1. orthorhombic In₆Ga (Pbcm): r2SCAN ΔEf 0.02 eV/atom
2. RbNa2Ag3P2 (R-3m): PBEsol+D3(BJ) ΔEf -0.27 eV/atom
3. orthorhombic LiHgI (Cmcm): r2SCAN+rVV10 ΔEf -0.73 eV/atom
4. Pd2CrO6 (P-1): r2SCAN+rVV10 ΔEf -0.96 eV/atom
5. rhombohedral Mg₃Al₂O₆ (R3m): r2SCAN+rVV10 ΔEf -3.04 eV/atom
6. rhombohedral K₂MnU₃O₁₂ (R3̄m): r2SCAN+U ΔEf -2.77 eV/atom
7. Y5PtIn4 (P4/mmm): r2SCAN ΔEf -0.75 eV/atom
8. Sc2N (R-3m): LDA ΔEf -1.60 eV/atom